Computed values

DFT-PBE predicts that Fe3GeTe2 [P6_3/mmc] has a net moment of 6.32 μB/formula unit. DFT (r2SCAN) predicts that TlCuZrS3 [Cmcm] has a net moment of 0.00 μB/formula unit. r2SCAN-L predicts that Sr3NiAs2O9 [P-3m1] (remark: another spin order may be lower) has a net moment of 2.01 μB/formula unit. r2SCAN+rVV10 predicts that LiZn2InSeS3 [P2/m] has a net moment of 0.00 μB/formula unit. DFT-PBEsol gives V3Zn [Pm-3n] a net moment of 0.00 μB/formula unit. DFT (r2SCAN) gives LaYNb [P4/nmm] a net moment of 0.40 μB/formula unit. DFT (r2SCAN) predicts that HfP2 [Pnma] has a net moment of 0.00 μB/formula unit. r2SCAN+U gives Li2CoFe3O8 [P-1] a net moment of 5.00 μB/formula unit. DFT-PBEsol predicts that Y2NiO4 [I4/mmm] (remark: other calculations of this phase find no net moment) has a net moment of 0.69 μB/formula unit. DFT-PBEsol predicts that LaRu2SiN [Cmcm] has a net moment of 0.00 μB/formula unit. HSE06+D3 predicts that As2Se2S [Cc] has a net moment of 0.00 μB/formula unit. DFT-PBE gives Cs2Ca3SnSb4 [P4_2/mcm] a net moment of 0.00 μB/formula unit. PBE+U gives EuFe6Sn4Ge2 [P6/mmm] (remark: another spin order may be lower) a net moment of 5.76 μB/formula unit. DFT (r2SCAN) predicts that KCaP [P4/nmm] has a net moment of 0.00 μB/formula unit. r2SCAN+U predicts that La2NiMnO6 [R32] has a net moment of 0.00 μB/formula unit. DFT-PBEsol gives Ti6NbVCo8 [I4/mmm] (remark: another spin order may be lower) a net moment of 7.48 μB/formula unit. DFT (r2SCAN) predicts that Nb5WBi2 [P4mm] has a net moment of 0.00 μB/formula unit. DFT-PBEsol gives NdCN2F [Cmcm] (remark: another spin order may be lower) a net moment of 3.0 μB/formula unit. PW91 gives KFeF3 [Pm-3m] (remark: not the ground state) a net moment of 0.00 μB/formula unit. PBE+U predicts that RbInVO4 [Imm2] has a net moment of 0.00 μB/formula unit. DFT (LDA) gives L12 PtNi3 [Pm-3m] a net moment of 1.85 μB/formula unit. r2SCAN+rVV10 predicts that stannite Cu2MnSnS4 (remark: other calculations of this phase find no net moment) has a net moment of 5.00 μB/formula unit. DFT (LDA) predicts that FeAuNi [I4mm] (remark: another spin order may be lower) has a net moment of 3.32 μB/formula unit. DFT (r2SCAN) predicts that La3AlC3 [Pnma] has a net moment of 0.00 μB/formula unit.